First-principles data

- Cd(HF)(AsF₆)₂ in No. 14, self-trapped hole (STH): r2SCAN energy gain of the trapped state over the delocalized state 2.25 eV, height of the level above the top of the valence band 5.33 eV, lattice distortion energy 3.08 eV
- Ga₇Se₁₀ in No. 155, self-trapped hole (STH): r2SCAN+rVV10 energy gain of the trapped state over the delocalized state 0.32 eV, height of the level above the top of the valence band 1.00 eV, lattice distortion energy 0.68 eV, activation energy for hopping 0.13 eV
- MgIn₂SnAs₄ in No. 121, small electron polaron: r2SCAN+rVV10 (remark: no self-trapped carrier was found) energy gain of the trapped state over the delocalized state 0.00 eV
- C₃H₁₂NNaO₈P₂ in No. 2, self-trapped hole (STH): r2SCAN+rVV10 energy gain of the trapped state over the delocalized state 1.15 eV, height of the level above the top of the valence band 2.89 eV, lattice distortion energy 1.74 eV
- 2H-tin(IV) sulfide, small electron polaron: r2SCAN+rVV10 (remark: no self-trapped carrier was found) energy gain of the trapped state over the delocalized state 0.00 eV
- luzonite Ga₃AlAs₄ in No. 215, self-trapped hole (STH): r2SCAN (remark: no self-trapped carrier was found) energy gain of the trapped state over the delocalized state 0.00 eV
- ErMoO₄F in No. 14, self-trapped hole (STH): r2SCAN energy gain of the trapped state over the delocalized state 0.66 eV, height of the level above the top of the valence band 1.73 eV, lattice distortion energy 1.07 eV
- zirconium trisulphide in No. 11, small electron polaron: r2SCAN+rVV10 (remark: no self-trapped carrier was found) energy gain of the trapped state over the delocalized state 0.00 eV
- Cu₃GaAl₂Se₆ in No. 5, self-trapped hole (STH): r2SCAN (remark: no self-trapped carrier was found) energy gain of the trapped state over the delocalized state 0.00 eV
- CuBeGaSe₃ in No. 8, small electron polaron: r2SCAN (remark: no self-trapped carrier was found) energy gain of the trapped state over the delocalized state 0.00 eV
- MgZn₄S₅ in No. 156, small electron polaron: r2SCAN (remark: no self-trapped carrier was found) energy gain of the trapped state over the delocalized state 0.00 eV
- BaCuScTe₂Se in No. 63, small electron polaron: r2SCAN+rVV10 (remark: no self-trapped carrier was found) energy gain of the trapped state over the delocalized state 0.00 eV